First-principles data

r2SCAN+rVV10 gives monoclinic PbIn2Br4 (C2/m, #12) an electrons per atom (filled shells, Br 4p) of 5.4 and a band centre from the valence band top (filled shells, Br 4p) of -2.84 eV.
r2SCAN+rVV10 gives the fcc Al (111)/CsCl-type SmRh (111) interface a work of separation of 3.45 J/m², a shortest distance across of 2.42 Å and a contact potential of 0.326 eV.
r2SCAN meta-GGA gives monoclinic KHC3O2 (P2_1/c, #14) a mean longitudinal polar phonon of 34 meV.
HSE06 hybrid DFT predicts that triclinic C10H14MnN4O8 (P-1, #2) has a calculated least direct gap of 2.66 eV.
r2SCAN meta-GGA gives monoclinic Pb2Lu11Y11O36 (Pm, #6) a volume of 14.6 Å³/atom.
r2SCAN+DMFT at 600 K with a fixed double counting, paramagnetic gives cubic Co2FeAl (Fm-3m, #225) (double counting: fixed, bands: r2scan, kelvin: 600) a paramagnet's gap by DMFT of 0.0 eV, a paramagnet's largest lasting local moment along one axis by DMFT of 2.54 μB and a largest instantaneous local moment along one axis by DMFT of 2.77 μB.
r2SCAN+U shifted to the HSE06 gap gives orthorhombic CoPt3O6 (Cmmm, #65) a refractive index at long wavelengths of 3.03, an electronic permittivity of 9.19, a refractive index at 589 nm of 2.95, a birefringence at long wavelengths of 0.467, a birefringence at 589 nm of 0.472 and an onset of direct absorption at 1 per μm of 1.50 eV.
r2SCAN meta-GGA gives orthorhombic Zn3Hf2O7 (Cmc2_1, #36) an energy of formation of -2.62 eV/atom.
HSE06 hybrid DFT gives rock-salt CdS (Fm-3m) (+4.5% uniaxial strain along [001]) a density of 5.794 g/cm³, a mean distance to the nearest neighbour of 2.695 Å, a shortest distance from S to its first shell of neighbours of 2.695 Å, a longest distance from S to its first shell of neighbours of 2.849 Å and a mean transverse strain of -1.142 %. Experiment gives unstrained CdS (greenockite, P63mc) a density of 4.9 g/cm³ (298 K, specific gravity).
Boltzmann equation in r2SCAN gives orthorhombic AgCd2BS4 (Pmn2_1, #31) (temperature: 300) a mean lattice thermal conductivity at 300 K by the Boltzmann equation in r2SCAN of 1.45 W/(m K), a lattice thermal conductivity in r2SCAN at 300 K in the worst direction of 1.31 W/(m K), a ratio of the best direction's lattice thermal conductivity to the worst's at 300 K by the Boltzmann equation in r2SCAN of 1.16, a mean width of the phonons, as a share of their frequency, at 300 K by the Boltzmann equation in r2SCAN of 2.76 % and a share of the lattice thermal conductivity that is tunnelling between modes at 300 K by the Boltzmann equation in r2SCAN of 7.78 %.
r2SCAN with HSE06 band edges predicts that F substituting for Te (F_Te) in monoclinic Cu2Ga2TeS3 (C2, #5) has a transition level above valence band (+1/-1) of 1.23 eV and a transition level below conduction band (+1/-1) of 0.54 eV.
r2SCAN with spin–orbit coupling predicts that mobile holes (h⁺) in tetragonal Pb2ZrTiO6 (PZT 50/50) (P4mm, #99) has a Seebeck coefficient at 300 K (doping 1e+18 per cm³) of 502 μV/K, a Seebeck coefficient at 300 K (doping 1e+19 per cm³) of 305 μV/K, a Seebeck coefficient at 300 K (doping 1e+20 per cm³) of 127 μV/K and a Seebeck coefficient at 300 K (doping 1e+21 per cm³) of 34 μV/K.